When antifluorite potassium chloroplatinate [Fm-3m] is calculated with PET-OMat-S (machine-learned potential), the volume of the unit cell is 1003 Å³, the number of formula units Z is 4 and the volume per atom is 27.85 Å³. We ran MACE-MPA-0 (machine-learned potential) on GdOSi [C2/m] and found that its volume of the unit cell (Z = 4) is 213.1 Å³. We ran r2SCAN on Ba4LaSr15 [P4/mmm] and found that its volume of the unit cell is 1146 Å³ and its number of atoms in the cell is 20. We ran PET-OMat-S (machine-learned potential) on PdSi2Ti [Pmc2_1] and found that its volume of the unit cell (Z = 2) is 119.6 Å³ and its volume per atom is 14.95 Å³. When rhombohedral thulium(III) carbodiimide is calculated with HSE06, the volume of the unit cell (hexagonal axes) is 1025 Å³ and the number of atoms in the cell is 66. We ran OFR2 on B4CrMgMn2 [Pmmm] and found that its volume of the unit cell (8 atoms) is 71.43 Å³. We ran r2SCAN+rVV10 on BiCs2Rb4Sb [P-6m2] and found that its volume of the unit cell (8 atoms) is 413.8 Å³ and its volume per atom is 51.72 Å³. When AgZnIn2 [R-3m] is calculated with PBEsol, the volume of the unit cell (hexagonal axes) is 240.4 Å³ and the number of atoms in the cell is 12. When C2ScTa [Pnma] is calculated with r2SCAN, the volume of the unit cell is 199.8 Å³ and the number of formula units Z is 4. We ran PET-OMat-S (machine-learned potential) on In2NSb [R3m] and found that its volume of the unit cell (hexagonal axes) is 295.8 Å³ and its number of atoms in the cell is 12. When Ba2ZrTiO6 [Amm2] is calculated with LDA, the volume of the unit cell is 271.4 Å³ and the number of formula units Z is 2. We ran PBEsol on HfZr2TiO8 [Pmm2] and found that its volume of the unit cell (12 atoms) is 127.9 Å³. We ran r2SCAN+rVV10 on BiHgLi6 [P4/mmm] and found that its volume of the unit cell is 141.8 Å³ and its number of formula units Z is 1. When LaPtH3 [P-6m2] is calculated with r2SCAN, the volume of the unit cell (5 atoms) is 68.85 Å³. When elemental silver is calculated with PET-OMat-S (machine-learned potential), the volume of the unit cell is 71.44 Å³, the number of atoms in the cell is 4 and the volume per atom is 17.86 Å³. We ran PBEsol on BiBr6Cs2Li [Fm-3m] and found that its volume of the unit cell (Z = 4) is 1351 Å³. We ran r2SCANh on BaO24Pb7Ti4Zr4 [Fmm2] and found that its volume of the unit cell (160 atoms) is 2160 Å³. When SrHg2SnO5 [P3m1] is calculated with r2SCAN+D3(BJ), the volume of the unit cell is 123.6 Å³, the number of formula units Z is 1 and the volume per atom is 13.74 Å³. When NiO32Se8Te7 [P1] is calculated with r2SCAN, the volume of the unit cell (Z = 1) is 735.4 Å³ and the volume per atom is 15.32 Å³. We ran r2SCAN on CuNb2Zn [P4/mmm] and found that its volume of the unit cell (4 atoms) is 61.28 Å³. We ran r2SCAN+rVV10 on O3PbRb2 [Cmc2_1] and found that its volume of the unit cell is 479.0 Å³, its number of formula units Z is 4 and its volume per atom is 19.96 Å³. When Cu2O11Ti5 [P-1] is calculated with r2SCAN+U, the volume of the unit cell (72 atoms) is 932.4 Å³ and the volume per atom is 12.95 Å³. When B4MnNp [Cmmm] is calculated with r2SCAN, the volume of the unit cell (24 atoms) is 235.7 Å³. We ran PET-MAD-S 1.6 (machine-learned potential) on Ag5Sn [R32] and found that its volume of the unit cell (hexagonal axes) is 329.2 Å³ and its number of atoms in the cell is 18. We ran r2SCAN+rVV10 on La4Nb3O16V [P-4] and found that its volume of the unit cell is 332.6 Å³, its number of atoms in the cell is 24 and its volume per atom is 13.86 Å³. We ran r2SCAN+rVV10 on CsBeVSe3 [Cmcm] and found that its volume of the unit cell (24 atoms) is 588.7 Å³ and its volume per atom is 24.53 Å³. When CrK4MgMo2O12 [P-3] is calculated with r2SCAN, the volume of the unit cell is 690.4 Å³ and the number of formula units Z is 2. When silver(I) phosphate [R3c] is calculated with r2SCAN, the volume of the unit cell (hexagonal axes, 48 atoms) is 655.8 Å³. We ran PBEsol on cristobalite-type aluminum orthophosphate [I-4] and found that its volume of the unit cell is 189.2 Å³ and its number of atoms in the cell is 12. We ran r2SCAN on AsKMn [P4/nmm] and found that its volume of the unit cell (6 atoms) is 148.6 Å³ and its volume per atom is 24.77 Å³. We ran PET-MAD-S 1.6 (machine-learned potential) on NaAcPo2 [R-3m] and found that its volume of the unit cell (hexagonal axes) is 461.6 Å³, its number of atoms in the cell is 12 and its volume per atom is 38.47 Å³. We ran r2SCAN+U on LiSrWF8 [I-4] and found that its volume of the unit cell (Z = 2) is 289.7 Å³.